First-principles data

| Formula | Symmetry | System | Method | Result |
|---|---|---|---|---|
| LaCu5Ga2 intermetallic | Immm | - | DFT-r2SCAN | ε″ (interband, 3 eV) 8.7; ε″ (interband, 5 eV) 9.4 |
| LaTa2Sn2 intermetallic | I4/mmm | - | rMS-RPBEl | volume per atom 23.7 Å³ per atom |
| lanthanum gallium aluminum nitride (La2Ga3AlN6) | P1 | start: r²SCAN | GW (G0W0@r2SCAN) | calculated band gap Eg 2.87 eV |
| Ti4GeSi3 | P2_1/m | - | DFT-r2SCAN | vib. free energy (50 K) 51 meV/atom; vib. free energy (100 K) 50 meV/atom; vib. free energy (200 K) 40 meV/atom; vib. free energy (298 K) 22 meV/atom; vib. free energy (600 K) -73 meV/atom; vib. free energy (1000 K) -257 meV/atom |
| (H3O)(HF)3F | P-1 | - | r2SCAN+rVV10 | electron DOS mass mde 0.58 m0; effective conduction band density of states (300 K) 1.1e+19 per cm³; energy separation between the two lowest conduction bands 3.99 eV; hole effective mass 9.4 m0; density of states effective mass of holes 13 m0; effective DOS Nv (T = 300 K) 1.2e+21 per cm³ |
| yttrium metaborate (YB3O6) | Pca2_1 | - | DFT-r2SCAN | calculated band gap Eg 5.97 eV |
| Zr2CuSi4 | Cmcm | (001) surface, 3.7 Å film | DFT-HSE06 | density of states within about 0.2 eV of the Fermi energy 0.341 states/eV per atom |
| TiRh2Pd | P4/mmm | - | PET-OMAD-S (machine-learned potential) | formation energy from the elements -0.63 eV/atom |